Simulation summary

At the DFT (PBEsol) level, bcc Fe shows a cell volume of 22.01 Å³ and a number of atoms in the cell of 2.

At the r2SCAN+rVV10 level, rhombohedral Ba5SrC12O12N12 (space group R3) shows a cell volume (hexagonal axes, 126 atoms) of 1701 Å³.

According to r2SCAN+rVV10, triclinic Na2BaBi2O5 (space group P1) has a cell volume of 168.8 Å³ and a number of atoms in the cell of 10.

According to SevenNet-l3i5+D3(BJ) (machine-learned potential), monoclinic ordered Mg0.75Zn0.25O (space group C2/m) has a cell volume of 151.8 Å³ and a number of atoms in the cell of 16.

At the r2SCAN+SOC level, TaRh2Zn (space group Pmmm) shows a cell volume of 58.44 Å³ and a number of formula units Z of 1.

According to DFT-LDA, tetragonal Ca2Pb2AsP (space group P4mm) has a cell volume of 156.2 Å³ and a number of formula units Z of 1.

According to DFT (r2SCAN), monoclinic CoMnO3(OH) (space group Pm) has a cell volume (7 atoms) of 55.02 Å³ and a volume per atom of 7.860 Å³.

At the PET-MAD-S 1.6 (machine-learned potential) level, NaHg2GaS4 (space group I-42m) shows a cell volume of 393.1 Å³ and a number of atoms in the cell of 16.

According to DFT (r2SCAN), SrBiO2F (space group P21/m) has a cell volume of 189.1 Å³ and a number of atoms in the cell of 10.

At the DFT (r2SCAN) level, tetragonal KBaNiUO6 (space group P4/nmm) shows a cell volume (20 atoms) of 273.0 Å³ and a volume per atom of 13.65 Å³.

According to r2SCAN+U, triclinic Cu23NiO24 (space group P-1) has a cell volume of 516.5 Å³, a number of atoms in the cell of 48 and a volume per atom of 10.76 Å³.

At the DFT (r2SCAN) level, CuNb2O6 (space group I41/amd) shows a cell volume (36 atoms) of 455.4 Å³.

At the DFT (r2SCAN) level, triclinic Sr2Y2Se5 (space group P-1) shows a cell volume (Z = 2) of 551.9 Å³ and a volume per atom of 30.66 Å³.

According to DFT (r2SCAN), tetragonal Zn2OS (space group I-42d) has a cell volume of 243.4 Å³, a number of atoms in the cell of 16 and a volume per atom of 15.21 Å³.

According to rev-vdW-DF2, trigonal NbMo3Se3Te5 (space group P3m1) has a cell volume of 284.6 Å³, a number of formula units Z of 1 and a volume per atom of 23.72 Å³.

According to DFT (r2SCAN), Mn2PtAl (space group Pm) has a cell volume of 57.56 Å³ and a number of formula units Z of 1.